{"formula": "K2PaNpN4", "sg": "P2/m", "xc": "r2SCAN", "Np-projected spin moment magnitude from a calculation with spin-orbit coupling [μB]": 1.73, "spin contribution to the total magnetic moment with SOC [μB per formula unit]": 1.88}